Task: estimate the PBEsol's harmonic phonons, and in part a learned potential's expansion of a structure that it relaxed and DFT didn't result for strontium oxide [P6<sub>3</sub>/mmc].
Answer: zero-point renormalization of the band gap -356 meV, E<sub>g</sub>(300 K) − E<sub>g</sub>(static) -412 meV and dE_g/dT near 300 K -0.466 meV/K